{"formula": "ordered InSe0.5S0.5", "sg": "#10", "xc": "PBEsol", "remark": "doubtful: it relaxed to a cell whose proportions differ from the given one's by over 8%", "lowest optical phonon at the zone centre (negative if imaginary) [cm⁻¹]": 34.91, "mean electronic relative permittivity": 12.44, "long-wavelength refractive index (mean over directions)": 3.527}
{"formula": "Nb4MoS10", "sg": "R3m", "xc": "r²SCAN+rVV10", "plasma frequency [eV]": 1.51, "rms Fermi velocity [×10⁵ m/s]": 1.81, "resistivity times mean free path [×10⁻¹⁶ Ω m²]": 50.5, "lowest plasma frequency [eV]": 0.34, "highest plasma frequency [eV]": 1.84, "resistivity times mean free path along best axis [×10⁻¹⁶ Ω m²]": 34.2}
{"formula": "V2ZrBa3O9", "sg": "#5", "xc": "r²SCAN+U", "electron effective mass [m_e]": 1.70}
{"formula": "Sr2AgAu6Si", "sg": "C2/m", "xc": "r2SCAN", "mean Bader basin volume (Sr) [Å³]": 20.1, "mean Bader basin volume (Ag) [Å³]": 21.1, "mean Bader basin volume (Au) [Å³]": 26.4, "mean Bader basin volume (Si) [Å³]": 12.6}
{"formula": "SnRhS", "sg": "#14", "case": "O substitutional on S, at the chemical potential limit most favorable to the defect", "xc": "r²SCAN with HSE06 band edges", "formation energy with Fermi level in mid gap [eV]": 2.06}
{"formula": "CoCdTl2F6", "sg": "#166", "xc": "r²SCAN+U", "nearest neighbours (Co–F) [Å]": 2.04, "nearest neighbours (Cd–F) [Å]": 2.22, "nearest neighbours (Tl–F) [Å]": 2.97}
{"formula": "CuPtSe3", "sg": "C2/m", "xc": "r2SCAN", "interband ε2 (0.5 eV)": 14, "interband ε2 (0.75 eV)": 11, "interband ε2 (1 eV)": 17, "interband ε2 (1.25 eV)": 16, "interband ε2 (1.5 eV)": 18, "interband ε2 (2 eV)": 18}
{"formula": "NiF2", "sg": "#60", "xc": "r²SCAN+U", "energy above hull [meV/atom]": 10, "density [g/cm³]": 4.89, "experiment": "NiF2 (P42/mnm): density = 4.7 g/cm³ (298 K)"}